Simulation summary

[r2SCAN+rVV10] (01-12) BiIn2Te3 surface (space group P-3m1): work function φ = 4.3 eV